DFT results

| Formula | Symmetry | Functional | Calculated band gap, with any spin-orbit shift, less the depth of the self-trapped hole's level [eV] |
|---|---|---|---|
| CsKIn2F6 | #8 | derived from HSE06, and from the study of self-trapping (r²SCAN+rVV10, with the carrier's self-interaction removed), with any spin-orbit correction | 1.35 |